Computed values

SrV2O5 [Pmmn], temperature: 300 by DFT-HSE06 (remark: without scattering by spins) => phonon thermal conductivity in the direction of highest conductivity at 300 K from HSE06 Boltzmann transport calculations 8.63 W/(m K), κ_L,avg (300 K, isotopically pure, BTE, HSE06) 6.41 W/(m K), κ_ph(300 K) along a from HSE06 Boltzmann transport calculations 8.63 W/(m K), lattice thermal conductivity along the b axis at 300 K from the Boltzmann transport equation with HSE06 6.46 W/(m K), HSE06 lattice thermal conductivity κ_lat in the c direction at 300 K from the phonon Boltzmann equation 4.08 W/(m K)
tetragonal SrTiO3 [I4/mcm], Sr vacancy by DFT-HSE06 (remark: By its imaginary polar vibration the perfect crystal would distort at 0 K, and these numbers are for the undistorted form) => (+2/−2) defect level above the top of the valence band 0.65 eV, (+2/−2) defect level below the bottom of the conduction band 2.74 eV
trigonal Cl8 Ga2 In1 K1 [P3̄m1] by r2SCAN+rVV10 => distance between the nearest gallium and chlorine atoms 2.15 Å, distance between the nearest potassium and chlorine atoms 3.11 Å, distance between the nearest indium and chlorine atoms 3.24 Å
tetragonal gallium antimonide (GaSb) [I4̄m2] by rev-vdW-DF2 => mean density of states in a window of roughly ±0.2 eV centred on E_F 0.420 states/eV per atom, Fermi-surface average of v_F 11.34 10⁵ m/s, E − E_WZ 151.1 meV/atom
monoclinic Cu2 Pd7 Zn2 [C2/m] by DFT-r2SCAN => distance between the nearest palladium and zinc atoms 2.52 Å, distance between the nearest palladium and copper atoms 2.56 Å
triclinic Co2 O8 P2 Sr1 [P1̄], V_Sr⁰ defect, Sr-rich by r2SCAN+U => net moment change 2 μ_B
film of MnSb (101̄0) [P6₃/mmc] on La₂O₃ (110) [Ia3̄] by r2SCAN+rVV10 (remark: this method failed a lab check: work of separation) => W_sep 1.19 J/m^2
FeF3 [Fd-3m], at 600 K by r2SCAN+U => frequency below which phonons contribute 50% of κ_L 60 cm^-1, frequency below which phonons contribute 90% of κ_L 255 cm^-1
monoclinic Cd2 Cl2 P1 [C2/m] by DFT (LDA) (remark: doubtful) => harmonic average of the effective mass of holes over crystal directions 1.004 m_0
triclinic C₅H₆Cl₂GaN [P1̄] by r2SCAN + SOC => valence-band spin splitting 0.00 meV, α (VB spin splitting) 0.00 eV Å, spin-orbit-induced spin splitting in the conduction band 0.00 meV, linear spin-splitting coefficient of the conduction band 0.00 eV Å
monoclinic P4 Sn3 [C2/m] by DFT-r2SCAN => D(E_F) 0.27 per eV per atom
Cu2HgSnSe4 [P-421m] by r2SCAN+rVV10 => ρ 6.49 g/cm³, energy above the lowest-energy combination of other phases 26 meV/atom, E_coh 3.19 eV atom⁻¹, DOS at the Fermi level 0.02 per eV per atom; vs measured: Cu2HgSnSe4 (tetragonal, I-42m): density = 6.45 g/cm³
triclinic Br8 Ce1 Na2 Np1 [P1̄] by r2SCAN+U => Ce local moment 1.01 μ_B, Np local moment 3.76 μ_B
Fm-3m Pt(111) on Fdd2 Y3Ge5(010), fit 4 by r2SCAN+rVV10 => W_sep 3.53 J/m^2, minimum atom–atom distance between film and substrate 2.35 Å, contact potential difference Φ(Pt) − Φ(Y₃Ge₅) 1.89 eV
ZrIrCuIn [F-43m] by DFT-r2SCAN (remark: metallic, and in good metals electrons carry most of the heat) => bulk-to-shear modulus ratio 3.66, longitudinal sound velocity 4.48 km s⁻¹, transverse acoustic velocity 2.01 km s⁻¹, mean sound velocity v_m 2.26 km s⁻¹, Debye temperature 262 K, minimum lattice thermal conductivity κ_min 0.72 W/(m K)
monoclinic Cu2 Ge1 Hg1 S1 Se1 Te2 [Cm] by DFT-HSE06 => average volume per atom 25.3 Å³ per atom
monoclinic Mo1 O4 Pr1 [C2/c] by r2SCAN+U => total magnetic moment μ_tot excluding 4f electrons 0.00 μB per formula unit
tetragonal Ca4 F10 Mg1 [I4/m] by DFT-r2SCAN => energy separation between the two highest valence bands 0.01 eV
tetragonal Al1 Ge3 Pd4 Sr2 [P4̄m2] by DFT-r2SCAN => electric field gradient V_zz at Sr 1.27 ×10²¹ V/m², EFG asymmetry parameter η at the Sr site 0.79, magnitude of C_Q(Sr) 9.39 MHz, max. NQR freq. (Sr) 1.48 MHz, electric field gradient V_zz at Al -1.18 ×10²¹ V/m², EFG asymmetry parameter η at the Al site 0.00
orthorhombic Ag1 Cs4 I3 [Cmmm] by r2SCAN+rVV10 => electric field gradient V_zz at Ag -0.046 ×10²¹ V/m², EFG asymmetry parameter η at the Ag site 0.77
monoclinic F6 Ge2 Mn1 [C2/c] by r2SCAN+U+rVV10 => F 2p electron count per atom (filled states) 5.6, VBM-referenced center of mass of the occupied F 2p partial DOS -4.25 eV
crystalline Hf3AlN4 on amorphous Al2O3 with 2 O/nm² between them by r2SCAN with HSE06 band edges (remark: a learned potential made the glass; doubtful) => Φ_Bp 4.896 eV
Na3CoO2 [P42/mnm], (100) surface, 4.6 Å film by DFT-HSE06 => calculated bandgap 2.03 eV
amorphous Sn51Al30Ga19 oxide by r2SCAN+rVV10 (remark: a learned potential made the glass; this method failed its lab check; its conductivities tend to be low) => diffuson thermal conductivity (Allen-Feldman) at 300 K 0.877 W/(m K), thermal diffusivity at 300 K 0.351 mm²/s